{"formula": "ThUAl4", "sg": "F-43m", "xc": "r²SCAN", "total spin moment per formula unit [μB]": 3.93}
{"formula": "Th3Bi4", "sg": "I-43d", "xc": "r²SCAN", "net moment [μB/formula unit]": 0.00}
{"formula": "Eu2PtBi", "sg": "Cmcm", "xc": "r²SCAN", "total magnetic moment [μB/formula unit]": 0.00}
{"formula": "CsLuSc4Zr2N8", "sg": "R-3m", "xc": "r²SCAN", "net moment per formula unit [μB]": 0.00}
{"formula": "pyrochlore Hg2Nb2O7", "xc": "HSE", "M_tot [μB per formula unit]": 0.00}
{"formula": "Fe7Ge4", "sg": "Cmcm", "xc": "r²SCAN", "magnetic moment [μB/formula unit]": 12.5}
{"formula": "NiTiS2", "sg": "P-3m1", "xc": "r²SCAN", "magnetic moment [μB per formula unit]": 0.14}
{"formula": "Ta2BeC", "sg": "P6_3/mmc", "xc": "r²SCAN", "magnetic moment [μB/formula unit]": 0.00}
{"formula": "MnFe5CoGe", "sg": "P2/m", "xc": "HISS", "remark": "another spin order may be lower", "magnetic moment per formula unit [μB]": 20.16}
{"formula": "LuWO5", "sg": "C2/c", "xc": "HSE", "remark": "the magnetic order is undecided", "net moment [μB/formula unit]": 1.00}
{"formula": "CrO", "sg": "P2/c", "xc": "r2SCAN+U", "magnetic moment [μB per formula unit]": 0.00}
{"formula": "La3Y2NiPb3", "sg": "P6_3/mcm", "xc": "GGA-PBE", "total spin moment per formula unit [μB]": 0.00}
{"formula": "CoNiO2", "sg": "R-3m", "xc": "revPBE", "net moment per formula unit [μB]": 1.0}
{"formula": "Ta2ReS4Se2", "sg": "P3m1", "xc": "rVV10", "total magnetic moment [μB per formula unit]": 0.38}
{"formula": "MnFe3Ni", "sg": "R3m", "xc": "GGA-PBEsol", "remark": "doubtful; another spin order may be lower", "total magnetic moment [μB/formula unit]": 0.57}
{"formula": "Eu4Ti3O10", "sg": "I4/mmm", "xc": "r²SCAN", "remark": "the magnetic order is undecided", "net magnetic moment [μB per formula unit]": 27.89}